DFT results

monoclinic PaRbTe₄Tl₂ (space group #10) by r2SCAN+rVV10 → hole mass 8° off the a-axis 0.42 mₑ, hole effective mass along b 0.78 mₑ, hole effective mass at 8° from the normal to the ab plane 2.0 mₑ
orthorhombic NiO₄S (space group #31) by r2SCAN+U → hole effective mass along a 7.2 mₑ, hole mass parallel to the c-axis 10 mₑ, hole effective mass along b 27 mₑ
CuScSnTe3 (space group P21/m) by r2SCAN+rVV10 → hole effective mass along b 0.25 mₑ, hole mass 16° off the a-axis 0.96 mₑ, hole effective mass at 16° from the normal to the ab plane 1.2 mₑ
monoclinic Cl₆CuScTl (space group #5) by r2SCAN+rVV10 → hole mass 16° off [10−1] 2.7 mₑ, hole mass 16° off [101] 4.7 mₑ, hole effective mass along b 7.0 mₑ
monoclinic CrCuS₃Sr (space group #11) by r2SCAN → hole effective mass along b 0.42 mₑ, hole effective mass at 6° from the normal to the bc plane 6.6 mₑ
trigonal AlSe₃Si (space group #162) by r2SCAN+rVV10 → in-plane (ab) hole effective mass 1.6 mₑ, hole mass parallel to the c-axis 0.76 mₑ
CH10AlFN2O6P2 (space group Cmcm) by r2SCAN+rVV10 → hole mass parallel to the c-axis 8.3 mₑ, hole effective mass along a 10 mₑ, hole effective mass along b 22 mₑ
tetragonal Cu₂GdHoO₂S₂ (space group #99) by r2SCAN → in-plane (ab) hole effective mass 0.89 mₑ, hole mass parallel to the c-axis 3.8 mₑ
rhombohedral CCdN₂ (space group #166) by r2SCAN → in-plane (ab) hole effective mass 1.1 mₑ, hole mass parallel to the c-axis 0.57 mₑ
MnMoSe4 (space group P-6m2) by r2SCAN+rVV10 → in-plane (ab) hole effective mass 0.91 mₑ, hole mass parallel to the c-axis 4.5 mₑ
monoclinic C₄H₁₂F₁₀N₂Th₂ (space group #14) by r2SCAN+rVV10 → hole effective mass at 2° from the normal to the bc plane 2.5 mₑ, hole effective mass along b 9.1 mₑ, effective hole mass along a direction tilted 2° from the c axis 18 mₑ
hexagonal Ca₂La₃O₁₃Si₃ (space group #176) by r2SCAN → in-plane (ab) hole effective mass 18 mₑ, hole mass parallel to the c-axis 2.5 mₑ
trigonal O₆PtTeZn (space group #163) by r2SCAN → in-plane (ab) hole effective mass 3.5 mₑ, hole mass parallel to the c-axis 2.9 mₑ
Er2NCl3 (space group C2/m) by r2SCAN+rVV10 → hole effective mass along b 0.81 mₑ
monoclinic Rb₃Tb₂Te₆Tm (space group #12) by r2SCAN+rVV10 → hole effective mass along b 0.37 mₑ, hole effective mass along a 0.37 mₑ, hole effective mass perpendicular to the ab plane 2.5 mₑ
monoclinic Bi₄MnSe₇ (space group #12) by r2SCAN+rVV10 → hole mass 16° off [10−1] 0.95 mₑ, hole mass 12° off [101] 1.1 mₑ, hole effective mass along b 1.9 mₑ
Al2Se2IBr (space group Cm) by r2SCAN+rVV10 → hole effective mass along b 0.30 mₑ, hole mass parallel to the c-axis 4.9 mₑ
monoclinic HoMo₂O₉Sb (space group #15) by r2SCAN → hole mass 15° off the a-axis 6.6 mₑ, hole effective mass at 15° from the normal to the ab plane 17 mₑ
tetragonal MgPo₂Zn (space group #122) by r2SCAN+rVV10 → in-plane (ab) hole effective mass 0.63 mₑ, hole mass parallel to the c-axis 0.60 mₑ
triclinic AlC₃Cl₅NS₂ (space group #2) by r2SCAN+rVV10 → hole mass 7° off the a-axis 2.4 mₑ, hole effective mass mh* at 22° from [010] 16 mₑ, hole effective mass at 19° from the normal to the ab plane 31 mₑ
Ba3SrTe4 (space group Cmmm) by r2SCAN+rVV10 → hole mass parallel to the c-axis 0.64 mₑ, hole effective mass along b 0.65 mₑ, hole effective mass along a 0.67 mₑ
monoclinic Ho₂O₆S (space group #15) by r2SCAN → hole effective mass along b 1.3 mₑ, hole mass parallel to the c-axis 1.9 mₑ
orthorhombic BaK₄O₉Si₃ (space group #40) by r2SCAN → hole effective mass along a 16 mₑ
orthorhombic O₃Ti₂ (space group #71) by r2SCAN+U → hole effective mass along a 2.4 mₑ, hole mass parallel to the c-axis 14 mₑ, hole effective mass along b 14 mₑ